{"compound": "monoclinic BaSr₃Hf₂Se₈", "space_group": "Pm, monoclinic", "method": "MACE-MPA-0+D3(BJ) (machine-learned potential)", "unit cell volume [Å³]": 423.9, "number of atoms in the cell": 14}
{"compound": "monoclinic K₄AgAu₃Zr₂S₈", "space_group": "C2, monoclinic", "method": "PET-OMat-S (machine-learned potential)", "unit cell volume (Z = 2) [Å³]": 963.7, "volume per atom [Å³]": 26.77}
{"compound": "hexagonal silver cobaltite", "space_group": "P6₃/mmc, hexagonal", "method": "PET-OMat-S (machine-learned potential)", "unit cell volume [Å³]": 178.5, "number of atoms in the cell": 16, "volume per atom [Å³]": 11.16}
{"compound": "tetragonal Cr₅Ge₃", "space_group": "I4/mcm, tetragonal", "method": "SCAN", "unit cell volume [Å³]": 455.7, "number of atoms in the cell": 32}
{"compound": "monoclinic Cs₂K₂Fe₃O₆", "space_group": "C2/m, monoclinic", "method": "PBE+U", "unit cell volume [Å³]": 546.3, "number of formula units Z": 2}
{"compound": "orthorhombic NaLiNb₂O₆", "space_group": "Cmmm, orthorhombic", "method": "MACE-MPA-0 (machine-learned potential)", "unit cell volume (20 atoms) [Å³]": 242.9, "volume per atom [Å³]": 12.15}
{"compound": "tetragonal Zr₃TaPd₁₂", "space_group": "P4/mmm, tetragonal", "method": "DFT (r2SCAN)", "unit cell volume (16 atoms) [Å³]": 253.0}
{"compound": "cubic CsKAgSbCl₆", "space_group": "F-43m, cubic", "method": "PBEsol+D3", "unit cell volume [Å³]": 1130, "number of formula units Z": 4}
{"compound": "monoclinic Y₂Sc₂AlIn₃N₈", "space_group": "P2, monoclinic", "method": "DFT (r2SCAN)", "unit cell volume [Å³]": 198.4, "number of atoms in the cell": 16}
{"compound": "MnNbGa2", "space_group": "Pmn21", "method": "PET-OMat-S (machine-learned potential)", "remark": "not the ground state", "unit cell volume (Z = 2) [Å³]": 122.2}
{"compound": "ScZn2", "space_group": "P6/mmm", "method": "hybrid DFT (HSE06)", "unit cell volume (Z = 1) [Å³]": 52.88}
{"compound": "tetragonal Mg₃Ag₂In", "space_group": "P4/mmm, tetragonal", "method": "MACE-MPA-0 (machine-learned potential)", "unit cell volume (6 atoms) [Å³]": 120.2}
{"compound": "hexagonal Ta₂VN₃", "space_group": "P-6m2, hexagonal", "method": "DFT-PBEsol", "unit cell volume (6 atoms) [Å³]": 59.66, "volume per atom [Å³]": 9.944}
{"compound": "monoclinic Ga₃Al₃SbP₂As₃", "space_group": "Cm, monoclinic", "method": "GFN1-xTB (tight binding)", "unit cell volume (Z = 2) [Å³]": 552.3}
{"compound": "monoclinic NaAuF₂", "space_group": "P2₁/m, monoclinic", "method": "HISS", "remark": "doubtful: it relaxed to a cell whose proportions differ from the given one's by over 8%", "unit cell volume [Å³]": 117.7, "number of formula units Z": 2}
{"compound": "ZnCd4SeSTe3", "space_group": "Cm", "method": "PET-OMat-S (machine-learned potential)", "unit cell volume [Å³]": 625.8, "number of atoms in the cell": 20}
{"compound": "orthorhombic PtAu₄", "space_group": "Immm, orthorhombic", "method": "EAM (force field)", "unit cell volume (Z = 2) [Å³]": 166.0, "volume per atom [Å³]": 16.60}
{"compound": "tetragonal YRh₂Si₂", "space_group": "I4/mmm, tetragonal", "method": "DFT (r2SCAN)", "unit cell volume [Å³]": 162.5, "number of atoms in the cell": 10}
{"compound": "tetragonal yttrium oxytelluride", "space_group": "I4/mmm, tetragonal", "method": "MACE-MPA-0 (machine-learned potential)", "unit cell volume [Å³]": 192.7, "number of formula units Z": 2}
{"compound": "wurtzite indium(III) nitride", "space_group": "P6₃mc, hexagonal", "method": "PET-MAD-S 1.6+D3(BJ) (machine-learned potential)", "unit cell volume [Å³]": 61.61, "number of formula units Z": 2, "volume per atom [Å³]": 15.40}
{"compound": "tetragonal ErPt₆Ga", "space_group": "P4/mmm, tetragonal", "method": "DFT (r2SCAN)", "unit cell volume (8 atoms) [Å³]": 127.2, "volume per atom [Å³]": 15.90}
{"compound": "wurtzite-stannite Cu2HgGeS4", "space_group": "Pmn21", "method": "PET-OMAD-S (machine-learned potential)", "unit cell volume (16 atoms) [Å³]": 310.9}
{"compound": "Hf2CS MAX phase", "space_group": "P63/mmc", "method": "DFT (LDA)", "unit cell volume (8 atoms) [Å³]": 113.5}
{"compound": "tetragonal Li₂BaSrSb₂", "space_group": "P-4m2, tetragonal", "method": "DFT-PBEsol", "unit cell volume (6 atoms) [Å³]": 208.6, "volume per atom [Å³]": 34.77}